At the r2SCAN+rVV10 level, orthorhombic C7H8N4 (P21212, orthorhombic) shows a bandgap pressure coefficient α_P of -190 meV/GPa, a computed volumetric deformation potential of the energy gap of 2.26 eV, a computed logarithmic volume derivative of the minimum direct bandgap of 2.17 eV and a bulk modulus under hydrostatic loading of 11.9 GPa.

According to hybrid DFT (HSE06), the As-N pair (AsC–NC) in diamond (C) (remark: shallow levels aren't counted) has a maximum stable charge of 2 e and a lowest stable net charge of 0 e.

At the r2SCAN+U level, orthorhombic Ba2Nd2Fe4O11 (Cmmm, orthorhombic) (remark: 4f levels left out; 4f moments left out) shows a bandgap pressure coefficient α_P of -7.2 meV/GPa, a computed volumetric deformation potential of the energy gap of 1.14 eV, a slope of ln(magnetic moment) vs. ln(volume) of 0.14 and a bulk modulus under hydrostatic loading of 159 GPa.

At the PET-OMat-S (machine-learned potential) level, Cd3Hg2SeTe4 (R3m) shows a mean atomic volume of 35.3 Å³/atom.

At the DFT (r2SCAN) level, alpha-ZnSO4 shows an average high-frequency dielectric constant ε_∞ of 2.86.

According to hybrid DFT (HSE06), monoclinic Mg3SeS2 (Cc, monoclinic) has a computed band gap E_g of 4.07 eV.

At the r2SCAN+U level, orthorhombic SrMoO3 (Ibam, orthorhombic) shows a highest spin moment in any atom-centred sphere of 1.02 μ_B and an energy difference E_non-AM − E_AM between the most stable non-altermagnetic and altermagnetic orders of -83 meV per magnetic atom.

According to r2SCAN+rVV10, Y4C2Se (R-3m) (remark: elastically unstable) has a second-order elastic constant C11 of 167 GPa, a second-order elastic constant C12 of 51.6 GPa, a second-order elastic constant C13 of 28.2 GPa, a second-order elastic constant C33 of 143 GPa, a second-order elastic constant C44 of -7.6 GPa and a second-order elastic constant C14 of -0.2 GPa.

According to DFT (r2SCAN), tetragonal BaNd2MnS5 (I4/mcm, tetragonal) has a second-order elastic constant C11 of 104 GPa, a second-order elastic constant C12 of 47.7 GPa, a second-order elastic constant C13 of 38.5 GPa, a second-order elastic constant C33 of 111 GPa, a second-order elastic constant C44 of 30.9 GPa and a second-order elastic constant C66 of 40.0 GPa.

According to DFT (r2SCAN), tetragonal MnPt9Sb2 (P4/mmm, tetragonal) has a Fermi-level DOS including spin-orbit effects of 0.39 per eV per atom.

According to DFT (r2SCAN), hexagonal Hf4GaPN2 (P-6m2, hexagonal) has a real relative permittivity (n² − k²) at 633 nm of 1.8 and an imaginary part of the relative permittivity at 633 nm of 19.

At the DFT (r2SCAN) level, monoclinic Na4U3TiN8 (C2, monoclinic) shows a mean atomic volume of 14.0 Å³/atom.

At the r2SCAN+rVV10 level, triclinic C24H24B2O6 (P-1, triclinic) shows a closest C–H contact distance of 1.08 Å, a closest C–O contact distance of 1.35 Å, a NN C–C separation of 1.38 Å and a closest B–O contact distance of 1.39 Å.

At the DFT (r2SCAN) level, MnCoSb (Fm-3m) shows a compression modulus of 101 GPa.

According to DFT (r2SCAN), Hf6BSb2 (P-62m) has a volume-normalized absorption cross section of a small nanosphere in water (400–700 nm) of 15 μm²/μm³ and a volume-normalized absorption cross section of a small nanosphere in water (700–1350 nm) of 3.7 μm²/μm³.

At the r2SCAN shifted to the HSE06 gap level, cubic La4CuAl3O12 (Im-3m, cubic) shows a direct optical absorption coefficient α at λ = 589 nm of 0.00 per μm and a maximum theoretical PV efficiency for a 0.5-micrometer-thick absorber (direct absorption only) of 7.7 %.

At the DFT (r2SCAN) level, rhombohedral Y8NSe3S4 (R-3m, rhombohedral) shows a bare conduction-electron plasma energy E_p of 3.12 eV, a smallest principal value of unscreened ħω_p of 3.04 eV, a first (lowest) plasmon energy of 17.34 eV, a plasmonic FOM (−Re ε/Im ε) at 633 nm of 0.72, an α_s (opaque sample) of 44 % and a visible transmittance T_vis at a film thickness of 10 nm of 62 %.

At the DFT (r2SCAN) level, the hexagonal YAuIn (10-10) surface (P-62m, hexagonal) (terminated by half a layer of YAuIn over In) shows a Δz of surface Y (positive away from the slab center) of -0.29 Å, a Δz of surface Au (positive away from the slab center) of -0.23 Å and a Δz of surface In (positive away from the slab center) of 0.36 Å.

According to DFT (r2SCAN), orthorhombic RbPdNp2S4 (Cmcm, orthorhombic) has a per-atom electron population of the occupied Rb(4p) states of 6.0, a normalized first moment of the occupied Rb 4p projected density of states about E_F of -11.18 eV, a per-atom electron population of the occupied Pd(4d) states of 9.2, a normalized first moment of the occupied Pd 4d projected density of states about E_F of -2.49 eV, a per-atom electron population of the occupied Np(6d) states of 2.1 and a per-atom electron population of the occupied Np(5f) states of 4.1.

According to DFT (r2SCAN), tetragonal SrSc2In9 (P4/mmm, tetragonal) has a per-atom electron population of the occupied Sc(3d) states of 2.0, a normalized first moment of the occupied Sc 3d projected density of states about E_F of -1.67 eV, a per-atom electron population of the occupied In(5s) states of 1.2, a normalized first moment of the occupied In 5s projected density of states about E_F of -5.32 eV, a per-atom electron population of the occupied In(5p) states of 2.1 and a normalized first moment of the occupied In 5p projected density of states about E_F of -3.08 eV.

At the DFT (r2SCAN) level, tetragonal MgMnFe2C (P4/mmm, tetragonal) shows a mean Bader effective charge Q_B of Mg of 1.54 e, a mean Bader effective charge Q_B of Mn of 0.23 e, a mean Bader effective charge Q_B of Fe of -0.04 e and a mean Bader effective charge Q_B of C of -1.68 e.

At the DFT (r2SCAN) level, NaSr2Ta3O9 (P-3c1) shows a mass density of 7.68 g cm⁻³, a formation energy ΔE_cp relative to the most competing phases of 24 meV per atom, a cohesive energy of the solid of 6.66 eV per atom and a DOS(E_F) of 0.19 per eV per atom.

According to DFT (r2SCAN), orthorhombic BaLa2GeN4 (Cmcm, orthorhombic) has a mean Bader effective charge Q_B of Ba of 1.42 e, a mean Bader effective charge Q_B of La of 1.87 e, a mean Bader effective charge Q_B of Ge of 1.67 e and a mean Bader effective charge Q_B of N of -1.71 e.

At the DFT (r2SCAN) level, tetragonal PrNi2Sb2 (P4/nmm, tetragonal) shows a formation energy of -0.69 eV per atom.